Calculated properties

CdTc2O8 (space group P-3m1, trigonal) / r²SCAN+rVV10 / unit cell volume 162.4 Å³ / number of formula units Z 1
TiGe3 (space group Cmcm, orthorhombic) / r²SCAN / unit cell volume (Z = 4) 268.3 Å³
Sr2HfO4 (space group Pbca, orthorhombic) / r²SCAN / unit cell volume (Z = 4) 425.9 Å³
BaCu2PdO4 (space group Ama2, orthorhombic) / r²SCAN / unit cell volume (Z = 4) 409.2 Å³